Calculations on the (20-1) surface of YVOSe2 (C2/m) (ending in half a plane of V over Se) with r2SCAN yield a m_loc of the uppermost V sites of 0.81 Bohr magnetons. Calculations on the (114) surface of Rb2CoF4 (I4/mmm) (ending in RbF over half a plane of F and Co) with r2SCAN+U yield a m_loc of the uppermost Co sites of 2.54 Bohr magnetons.